Cd2AgTe2I (space group Cmc2_1, No. 36) by r2SCAN -> unit cell volume (Z = 4) 850.3 Å³
Ba2IrH5 (barium iridium hydride) (space group I4mm, No. 107) by r²SCAN+rVV10 -> unit cell volume (Z = 2) 257.3 Å³, volume per atom 16.08 Å³
rhombohedral trinickel diselenide (space group R32, No. 155) by r2SCAN -> unit cell volume (hexagonal axes, Z = 3) 222.9 Å³
YAl3N4 (yttrium aluminum nitride) (space group Pm-3m, No. 221) by SevenNet-0+D3(BJ) (machine-learned potential) -> unit cell volume (8 atoms) 84.82 Å³
LiNa2AsSe4 (space group I-4, No. 82) by PET-OMat-S (machine-learned potential) -> unit cell volume 423.3 Å³, number of atoms in the cell 16
intermetallic Y2Pt3Pd3 (space group Pmmm, No. 47) by LAK -> unit cell volume 146.5 Å³, number of atoms in the cell 8
Sn4SbAs3 (space group Pm-3m, No. 221) by PBEsol -> unit cell volume 197.3 Å³, number of formula units Z 1, volume per atom 24.66 Å³
intermetallic ScMnAu4 (space group P4/mmm, No. 123) by PET-OMat-S (machine-learned potential) -> unit cell volume 107.0 Å³, number of formula units Z 1
VHf2NbC4 (vanadium hafnium niobium carbide) (space group C2/m, No. 12) by PBEsol -> unit cell volume (16 atoms) 176.5 Å³
Ta2VMo2 (space group R-3m) by PET-MAD-S 1.6 (machine-learned potential) -> unit cell volume (hexagonal axes, 15 atoms) 243.0 Å³, volume per atom 16.20 Å³
Mg2Si5N8 (space group Cc) by r²SCAN+rVV10 -> unit cell volume 669.6 Å³, number of formula units Z 4
CoMg3Si2O8 (space group Pmc2_1, No. 26) by PBEsol -> unit cell volume 289.1 Å³, number of atoms in the cell 28